Calculated properties

At the CHGNet 0.3.0 (machine-learned potential) level, body-centered cubic niobium metal shows a conventional cell volume of 36.93 Å³ and a number of atoms in the cell of 2.
According to r²SCAN, La2CuAu2 (space group C2/m) has a conventional cell volume of 494.2 Å³ and a number of atoms in the cell of 20.
According to PET-OMAD-S+D3(BJ) (machine-learned potential), Ga3TeSe2 (space group Cm, monoclinic) has a conventional cell volume of 591.0 Å³ and a number of formula units Z of 4.
According to r²SCAN+D4, Bi3O4I (space group P4/mmm, tetragonal) has a conventional cell volume (8 atoms) of 152.4 Å³.
At the optB86b-vdW level, Tl2SnGeI6 (space group R3, rhombohedral) shows a conventional cell volume (hexagonal axes, 30 atoms) of 1241 Å³.
At the HSE06 level, Ga2Al2PSb3 (space group Pmm2, orthorhombic) shows a conventional cell volume of 213.9 Å³, a number of atoms in the cell of 8 and a volume per atom of 26.73 Å³.
According to r²SCAN+rVV10, YRhWO6 (space group P2_1/c, monoclinic) has a conventional cell volume of 419.8 Å³, a number of atoms in the cell of 36 and a volume per atom of 11.66 Å³.
At the PBEsol level, TiNiSi2 (space group P4/mmm, tetragonal) shows a conventional cell volume (Z = 1) of 49.72 Å³ and a volume per atom of 12.43 Å³.